We ran DFT (LDA) on wurtzite ZnSe (P63mc) and found that its conventional cell volume is 86.69 Å³ and its number of atoms in the cell is 4.
When baddeleyite-type NNbO is calculated with r²SCAN+rVV10, the conventional cell volume (12 atoms) is 127.8 Å³.
We ran DFT-r2SCAN on B2GeMgO6 (#148) and found that its conventional cell volume (hexagonal axes) is 261.0 Å³ and its number of atoms in the cell is 30.
When B2CrNi5O10 (#26) is calculated with r²SCAN+U, the conventional cell volume is 330.8 Å³, the number of formula units Z is 2 and the volume per atom is 9.190 Å³.